We ran DD-r2SCANH with spin-orbit coupling on MoYN2 [P-1, triclinic] and found that its DD-r²SCANH direct–fundamental gap difference Eg,dir − Eg is 0.24 eV.
We ran r2SCAN with HSE06 band edges on interstitial S in HfS2 [Fd-3m] (in the growth that favours it most) (remark: further charges may be stable) and found that its defect formation energy at mid-gap is 1.11 eV.
When Heusler SnFeRu2 is calculated with r²SCAN, the net magnetization is 1.1 μ_B/atom. Measurements on it find a saturation moment per atom of 0.825 μB (Heusler, 77 K, in a field of 7 kOe).
We ran GGA-PBEsol on InBSb2 [P-4m2, tetragonal] (uniaxially strained by +1.6% along [001], zero transverse strain) and found that its calculated bandgap energy is 0.0 eV.
When InCr2Si [P4/nmm, tetragonal] is calculated with r²SCAN, the calculated bandgap energy is 0.0 eV.
We ran r2SCAN+rVV10 on TiBa2Se4 [P21/m, monoclinic] (at T = 300 K) and found that its frequency ω at which the normalized cumulative κL reaches 50% is 29 1/cm and its frequency ω at which the normalized cumulative κL reaches 90% is 102 1/cm.
We ran r2SCAN+U+rVV10 on UCrI6 [C2/m, monoclinic] and found that its atomic volume is 41 A^3/atom.
When an O monovacancy (v_O) in V2Zn4O9 [P21, monoclinic] (2a (0.01, 0.18, 0.08)) is calculated with r2SCAN with HSE06 band edges (remark: further charges may be stable), the photoluminescence linewidth at 300 K for recombination of a valence-band hole with the defect in charge state +1 is 0.63 eV.
We ran RPA@r2SCAN on HfLa2MgO6 [R3, rhombohedral] (remark: doubtful: it includes the strain energy of another functional's geometry) and found that its heat of formation is -3.6 eV atom⁻¹.
We ran PBEsol+DMFT on TaZrCo4Si4 [Cmmm, orthorhombic] and found that its largest lasting magnetic moment of any d shell in the paramagnetic regime is 0.119 Bohr magnetons, its largest unscreened (instantaneous) d-shell local moment is 1.342 Bohr magnetons and its QP mass enhancement is 1.216.
We ran r²SCAN on ZrHfP [Pnma, orthorhombic] and found that its imaginary dielectric function ε2 (interband only) at 0.5 eV is 45, its imaginary dielectric function ε2 (interband only) at 0.75 eV is 32, its imaginary dielectric function ε2 (interband only) at 1 eV is 30, its imaginary dielectric function ε2 (interband only) at 1.25 eV is 29, its imaginary dielectric function ε2 (interband only) at 1.5 eV is 25 and its imaginary dielectric function ε2 (interband only) at 2 eV is 20.
We ran r²SCAN on Mn2ZrC2 [P-3m1, trigonal] and found that its spectral width of the hyperbolic regime is 0.00 eV and its absorptive part ε2 of the interband dielectric function averaged from 800 to 2500 nm is 32.
When the (110) surface of LiCdZnInTe4 [I-4] is calculated with r²SCAN, the surface energy is 0.3 J/m^2.
When amorphous 27.4PbO·3.9Bi2O3·68.7SiO2 is calculated with r2SCAN+rVV10 (remark: a learned potential made the glass), the harmonic vibrational heat capacity per unit mass at 500 K is 0.479 J/g·K and the harmonic vibrational heat capacity per unit mass at 600 K is 0.504 J/g·K.
When La3SbAs [Pnma, orthorhombic] is calculated with r2SCAN+rVV10, the atomic volume is 32 A^3/atom.
When a (100) slab of Pd2HfSi2 [I4/mmm, tetragonal] (film thickness 7.8 Å) is calculated with sX-LDA, the density of states within about 0.2 eV of the Fermi energy is 0.447 states/eV per atom.